Simulation summary

Q: What does DFT-r2SCAN give for RhPd₁₄Sn (Amm2)?
A: The electrons per atom (filled shells, Sn 5p) is 2.5 and the band centre from the Fermi level (filled shells, Sn 5p) is -4.34 eV.

Task: estimate the DFT-r2SCAN result for Zr₂ON₂ (P1).
Answer: electrons per atom (filled shells, Zr 4d) 1.9, band centre from the valence band top (filled shells, Zr 4d) -3.21 eV, electrons per atom (filled shells, O 2p) 4.9, band centre from the valence band top (filled shells, O 2p) -3.98 eV, electrons per atom (filled shells, N 2p) 4.2 and band centre from the valence band top (filled shells, N 2p) -2.11 eV

Task: estimate the r2SCAN+rVV10 result for PtIn10Se10 (Pbam).
Answer: electrons per atom (filled shells, Pt 5d) 8.9, band centre from the Fermi level (filled shells, Pt 5d) -3.13 eV, electrons per atom (filled shells, In 5s) 1.2, band centre from the Fermi level (filled shells, In 5s) -4.85 eV, electrons per atom (filled shells, In 5p) 1.6 and electrons per atom (filled shells, Se 4p) 4.5

Task: estimate the DFT-r2SCAN result for Mn2PdN (R-3m).
Answer: electrons per atom (filled shells, Mn 3d) 5.4, band centre from the Fermi level (filled shells, Mn 3d) -3.22 eV, electrons per atom (filled shells, Pd 4d) 9.4, band centre from the Fermi level (filled shells, Pd 4d) -2.94 eV, electrons per atom (filled shells, N 2p) 4.4 and band centre from the Fermi level (filled shells, N 2p) -5.16 eV

Task: estimate the r2SCAN+rVV10 result for K3Er3ZrS8 (R-3m).
Answer: electrons per atom (filled shells, K 3p) 6.0, band centre from the valence band top (filled shells, K 3p) -12.83 eV, electrons per atom (filled shells, Er 5d) 1.8, electrons per atom (filled shells, Zr 4d) 2.5, electrons per atom (filled shells, S 3p) 4.9 and band centre from the valence band top (filled shells, S 3p) -1.69 eV

Task: estimate the r2SCAN+U result for Fr₂KPuBr₆ (Fm3̄m).
Answer: electrons per atom (filled shells, K 3p) 6.0, band centre from the valence band top (filled shells, K 3p) -12.63 eV, electrons per atom (filled shells, Pu 6d) 1.9, electrons per atom (filled shells, Pu 5f) 5.3, band centre from the valence band top (filled shells, Pu 5f) -0.56 eV and electrons per atom (filled shells, Br 4p) 5.5

Task: estimate the r2SCAN+rVV10 result for ordered LiSn₀.₅Ge₀.₅Br₃ (R3).
Answer: electrons per atom (filled shells, Sn 5s) 1.9, band centre from the valence band top (filled shells, Sn 5s) -4.80 eV, electrons per atom (filled shells, Sn 5p) 1.5, electrons per atom (filled shells, Ge 4s) 1.9, band centre from the valence band top (filled shells, Ge 4s) -6.09 eV and electrons per atom (filled shells, Ge 4p) 1.7

Task: estimate the DFT-r2SCAN result for Zr₆CoBi₂ (P6̄2m).
Answer: electrons per atom (filled shells, Bi 6p) 3.6 and band centre from the Fermi level (filled shells, Bi 6p) -3.51 eV

Q: What does r2SCAN+U give for Rb₅Np₂F₁₂ (P1̄)?
A: The electrons per atom (filled shells, F 2p) is 5.6 and the band centre from the Fermi level (filled shells, F 2p) is -5.26 eV.

Task: estimate the DFT-r2SCAN result for Ti4Co2Ni3 (C2/m).
Answer: electrons per atom (filled shells, Ti 3d) 3.0, band centre from the Fermi level (filled shells, Ti 3d) -2.22 eV, electrons per atom (filled shells, Co 3d) 7.8, band centre from the Fermi level (filled shells, Co 3d) -2.49 eV, electrons per atom (filled shells, Ni 3d) 8.8 and band centre from the Fermi level (filled shells, Ni 3d) -2.34 eV

Q: What does DFT-r2SCAN give for Ac₂In(SH)S₄ (Cmc2₁)?
A: The electrons per atom (filled shells, In 5s) is 0.9, the band centre from the valence band top (filled shells, In 5s) is -5.98 eV, the electrons per atom (filled shells, In 5p) is 1.5, the electrons per atom (filled shells, Ac 6d) is 1.7, the electrons per atom (filled shells, Ac 5f) is 0.5 and the band centre from the valence band top (filled shells, Ac 5f) is -2.70 eV.

Q: What does DFT-r2SCAN give for TlNdMo₂O₈ (P4/nnc)?
A: The electrons per atom (filled shells, Mo 4d) is 3.4, the band centre from the valence band top (filled shells, Mo 4d) is -3.82 eV, the electrons per atom (filled shells, O 2p) is 4.7 and the band centre from the valence band top (filled shells, O 2p) is -2.11 eV.

Task: estimate the DFT-r2SCAN result for Nb4Ru5Ir (P-1).
Answer: electrons per atom (filled shells, Nb 4d) 4.0, band centre from the Fermi level (filled shells, Nb 4d) -3.02 eV, electrons per atom (filled shells, Ru 4d) 7.3, band centre from the Fermi level (filled shells, Ru 4d) -2.74 eV, electrons per atom (filled shells, Ir 5d) 7.9 and band centre from the Fermi level (filled shells, Ir 5d) -3.43 eV

Task: estimate the DFT-r2SCAN result for Pd₄SnTe (Cmcm).
Answer: electrons per atom (filled shells, Te 5s) 1.8, band centre from the Fermi level (filled shells, Te 5s) -12.30 eV, electrons per atom (filled shells, Te 5p) 4.1 and band centre from the Fermi level (filled shells, Te 5p) -4.45 eV

Q: What does DFT-r2SCAN give for La₂Co₂Sn (C2/c)?
A: The electrons per atom (filled shells, Sn 5s) is 1.4, the band centre from the Fermi level (filled shells, Sn 5s) is -7.52 eV, the electrons per atom (filled shells, Sn 5p) is 3.0 and the band centre from the Fermi level (filled shells, Sn 5p) is -2.25 eV.

Task: estimate the DFT-r2SCAN result for Fe₂Ge (Pnma).
Answer: electrons per atom (filled shells, Fe 3d) 6.8, band centre from the Fermi level (filled shells, Fe 3d) -2.86 eV, electrons per atom (filled shells, Ge 4s) 1.5, band centre from the Fermi level (filled shells, Ge 4s) -9.62 eV, electrons per atom (filled shells, Ge 4p) 3.1 and band centre from the Fermi level (filled shells, Ge 4p) -4.50 eV